r²SCAN gives cobalt triphosphide skutterudite (CoP3) an isochoric heat capacity C_V at T = 50 K of 4.0 J/(mol K), an isochoric heat capacity C_V at T = 100 K of 24.0 J/(mol K), an isochoric heat capacity C_V at T = 200 K of 62.4 J/(mol K), an isochoric heat capacity C_V at T = 298 K of 79.6 J/(mol K), an isochoric heat capacity C_V at T = 600 K of 94.0 J/(mol K) and an isochoric heat capacity C_V at T = 1000 K of 97.6 J/(mol K).
r²SCAN predicts that HfAu3 (space group Pmmn, No. 59) has an isochoric heat capacity C_V at T = 50 K of 55.6 J/(mol K), an isochoric heat capacity C_V at T = 100 K of 84.4 J/(mol K), an isochoric heat capacity C_V at T = 200 K of 95.6 J/(mol K), an isochoric heat capacity C_V at T = 298 K of 98.0 J/(mol K), an isochoric heat capacity C_V at T = 600 K of 99.2 J/(mol K) and an isochoric heat capacity C_V at T = 1000 K of 99.6 J/(mol K).
PBEsol+DMFT predicts that LaMnNP (space group P4/nmm, No. 129) has an electronic specific-heat coefficient γ of 20.428 mJ/(mol K²).
r²SCAN gives Bi2MgRhO6 (space group P21/c) an energy above the ground-state hull of 40 meV/atom, a cohesive energy of 4.37 eV atom⁻¹, an electronic DOS g(E_F) of 0.23 per eV per atom, a bare linear specific-heat coefficient γ_b of 5.4 mJ/(mol K²), a mass density of 8.71 g/cm³ and a formation energy with SOC of -1.403 eV atom⁻¹.
r²SCAN predicts that Ca2Zn5Si3 (space group P-4m2, No. 115) has an energy above the ground-state hull of 119 meV/atom, a cohesive energy of 2.79 eV atom⁻¹, an electronic DOS g(E_F) of 0.32 per eV per atom, a bare linear specific-heat coefficient γ_b of 7.6 mJ/(mol K²) and a mass density of 4.49 g/cm³.
PBEsol+DMFT predicts that Co2CuAl2 (space group I4/mmm, No. 139) has an electronic specific-heat coefficient γ of 25.830 mJ/(mol K²).
r²SCAN gives Ba2Zr3O8 (space group C2/m, No. 12) a vibrational contribution to the entropy at 50 K of 26 J/(mol K), a vibrational contribution to the entropy at 100 K of 82 J/(mol K), a vibrational contribution to the entropy at 200 K of 196 J/(mol K), a vibrational contribution to the entropy at 298 K of 291 J/(mol K), a vibrational contribution to the entropy at 600 K of 493 J/(mol K) and a vibrational contribution to the entropy at 1000 K of 651 J/(mol K).
r²SCAN predicts that Zr2Fe3Ge (space group P63/mmc, No. 194) has a vibrational contribution to the entropy at 50 K of 9.0 J/(mol K), a vibrational contribution to the entropy at 100 K of 45.6 J/(mol K), a vibrational contribution to the entropy at 200 K of 120.6 J/(mol K), a vibrational contribution to the entropy at 298 K of 174.0 J/(mol K), a vibrational contribution to the entropy at 600 K of 274.2 J/(mol K) and a vibrational contribution to the entropy at 1000 K of 349.8 J/(mol K).
r²SCAN gives hexagonal Mn3Sn (space group P63/mmc) a vibrational contribution to the entropy at 50 K of 11.6 J/(mol K), a vibrational contribution to the entropy at 100 K of 45.2 J/(mol K), a vibrational contribution to the entropy at 200 K of 100.8 J/(mol K), a vibrational contribution to the entropy at 298 K of 138.0 J/(mol K), a vibrational contribution to the entropy at 600 K of 206.0 J/(mol K) and a vibrational contribution to the entropy at 1000 K of 256.4 J/(mol K).
r²SCAN gives Na3MnCr2Se6 (space group C2/m, No. 12) an energy above the ground-state hull of 9 meV/atom, a cohesive energy of 3.45 eV atom⁻¹, an electronic DOS g(E_F) of 0.28 per eV per atom, a bare linear specific-heat coefficient γ_b of 8.0 mJ/(mol K²) and a mass density of 4.63 g/cm³.
r²SCAN gives Cd3BeS4 (space group I-42m) a vibrational contribution to the entropy at 50 K of 36.0 J/(mol K), a vibrational contribution to the entropy at 100 K of 89.6 J/(mol K), a vibrational contribution to the entropy at 200 K of 180.0 J/(mol K), a vibrational contribution to the entropy at 298 K of 247.2 J/(mol K), a vibrational contribution to the entropy at 600 K of 377.6 J/(mol K) and a vibrational contribution to the entropy at 1000 K of 477.6 J/(mol K).
r²SCAN predicts that La2MgIr2 (space group C2/c) has an energy above the ground-state hull of 29 meV/atom, a cohesive energy of 5.45 eV atom⁻¹, an electronic DOS g(E_F) of 0.39 per eV per atom, a bare linear specific-heat coefficient γ_b of 4.60 mJ/(mol K²), a mass density of 9.74 g/cm³ and a formation energy with SOC of -0.666 eV atom⁻¹.
r²SCAN predicts that Ca2Ir4Ga3Ge (space group P-4m2, No. 115) has an energy above the ground-state hull of 45 meV/atom, a cohesive energy of 5.16 eV atom⁻¹, an electronic DOS g(E_F) of 0.39 per eV per atom, a bare linear specific-heat coefficient γ_b of 9.3 mJ/(mol K²), a mass density of 10.31 g/cm³ and a formation energy with SOC of -0.630 eV atom⁻¹.
PBEsol+DMFT gives LaY2Ni9 (space group R-3m, No. 166) an electronic specific-heat coefficient γ of 50.94 mJ/(mol K²).
r²SCAN gives Cu2Ru3O8 (space group C2/m, No. 12) an isochoric heat capacity C_V at T = 50 K of 29 J/(mol K), an isochoric heat capacity C_V at T = 100 K of 88 J/(mol K), an isochoric heat capacity C_V at T = 200 K of 190 J/(mol K), an isochoric heat capacity C_V at T = 298 K of 246 J/(mol K), an isochoric heat capacity C_V at T = 600 K of 300 J/(mol K) and an isochoric heat capacity C_V at T = 1000 K of 316 J/(mol K).
r²SCAN predicts that Mo3Fe (space group Cmmm, No. 65) has an energy above the ground-state hull of 83 meV/atom, a cohesive energy of 5.31 eV atom⁻¹, an electronic DOS g(E_F) of 0.56 per eV per atom, a bare linear specific-heat coefficient γ_b of 5.24 mJ/(mol K²) and a mass density of 9.67 g/cm³.